DFT results

Calculations on K$_2$NaBP$_2$ in C2/m, No. 12 with hybrid DFT (HSE06) yield a calculated band gap of 2.51 eV.